vdW-DF-C09 predicts that PdCo2Ni (Pmm2, orthorhombic) has a unit cell volume of 46.61 Å³ and a number of formula units Z of 1.
MACE-MPA-0 (machine-learned potential) predicts that La2CdZnAs2O2 (P-4m2, tetragonal) has a unit cell volume of 157.6 Å³ and a number of formula units Z of 1.
PBEsol gives Zn9Ni2Au (P4/mmm, tetragonal) (remark: doubtful) a unit cell volume (Z = 1) of 158.4 Å³.
PBEsol predicts that ZrSnGe (Cmcm, orthorhombic) has a unit cell volume of 3427 Å³ and a number of formula units Z of 52.
HSEsol predicts that TiPt2Al (Fm-3m, cubic) has a unit cell volume (16 atoms) of 237.4 Å³.
rev-vdW-DF2 predicts that Zn4Se3S (P-43m, cubic) has a unit cell volume of 180.6 Å³ and a number of atoms in the cell of 8.
PET-OMAD-S (machine-learned potential) predicts that Nb12Ta3Mo (Amm2, orthorhombic) has a unit cell volume (32 atoms) of 557.2 Å³.
r2SCAN gives TlAg3S2 (Pbcn, orthorhombic) a unit cell volume of 520.6 Å³, a number of atoms in the cell of 24 and a volume per atom of 21.69 Å³.
r2SCAN gives BaMg2PtAu (Fmm2, orthorhombic) a unit cell volume of 478.2 Å³ and a number of formula units Z of 4.
PBEsol predicts that In3Al3As5Sb (Cm) has a unit cell volume of 631.9 Å³ and a number of atoms in the cell of 24.
HSE06 gives scheelite-type HfSiO4 (I41/a) a unit cell volume (Z = 4) of 232.6 Å³ and a volume per atom of 9.690 Å³.
r2SCAN predicts that AgTcO4 (I4_1/amd, tetragonal) has a unit cell volume (Z = 4) of 369.4 Å³ and a volume per atom of 15.39 Å³.
PBEsol gives Sn5Ge2Pb3 (Imm2, orthorhombic) a unit cell volume of 683.1 Å³ and a number of formula units Z of 2.
optB86b-vdW gives PtS2 (P63mc) a unit cell volume of 115.6 Å³, a number of atoms in the cell of 6 and a volume per atom of 19.26 Å³.
r2SCAN gives CePmN2 (Fd-3m, cubic) a unit cell volume (Z = 16) of 1047 Å³.
r2SCAN gives BaHfF6 (R-3, rhombohedral) a unit cell volume (hexagonal axes, Z = 3) of 355.9 Å³ and a volume per atom of 14.83 Å³.
PET-OMat-S+D3(BJ) (machine-learned potential) gives Mg4Te3Se (P-43m) a unit cell volume of 248.6 Å³ and a number of formula units Z of 1.
SevenNet-l3i5+D3(BJ) (machine-learned potential) predicts that BaSnTi2O6 (Amm2, orthorhombic) has a unit cell volume of 259.3 Å³ and a number of atoms in the cell of 20.
r²SCANh predicts that LaIn7Al24P32 (P-43m) has a unit cell volume of 1400 Å³ and a number of atoms in the cell of 64.
LDA predicts that TiNi2Al (Fm-3m) has a unit cell volume of 192.5 Å³ and a number of atoms in the cell of 16.
PBEsol predicts that Ca2AgCd (Fm-3m, cubic) has a unit cell volume (Z = 4) of 407.1 Å³.
r2SCAN predicts that TaMo8 (I4/mmm, tetragonal) has a unit cell volume of 285.6 Å³ and a number of atoms in the cell of 18.
r2SCAN gives B5P2AsSb2 (C2, monoclinic) a unit cell volume (20 atoms) of 287.3 Å³.
r2SCAN gives Zn2TiGeN4 (I-4, tetragonal) a unit cell volume of 187.4 Å³ and a number of formula units Z of 2.
HSE06 gives Rb2AgRhH6 (P-3m1, trigonal) a unit cell volume (10 atoms) of 168.3 Å³.
r²SCAN+rVV10 predicts that HfZrPtTe6 (Cm, monoclinic) has a unit cell volume (18 atoms) of 534.0 Å³.
PBE+U predicts that Ca2CoTaO6 (P21/m) has a unit cell volume (Z = 2) of 237.8 Å³ and a volume per atom of 11.89 Å³.
PBEsol predicts that CaAl2 (R-3m) has a unit cell volume (hexagonal axes, Z = 3) of 211.6 Å³ and a volume per atom of 23.51 Å³.
PBEsol gives CoNi3Al4 (Im-3m, cubic) a unit cell volume of 186.2 Å³ and a number of atoms in the cell of 16.
r2SCAN gives TiZr2N (Immm, orthorhombic) a unit cell volume (8 atoms) of 135.3 Å³.
r2SCAN predicts that Ca3Lu5Ni4Ge12 (Pmmm, orthorhombic) has a unit cell volume of 465.4 Å³ and a number of atoms in the cell of 24.
rev-vdW-DF2 predicts that SnZrWSe6 (P3m1) has a unit cell volume (9 atoms) of 215.5 Å³.